{"compound": "rhombohedral C", "space_group": "R-3m, #166", "system": "(0001) facet, C termination above C", "method": "r2SCAN+rVV10", "E_cleav [meV/Å^2]": 25.4, "isotropic surface stress f (tensile positive) [N/m]": 0.0}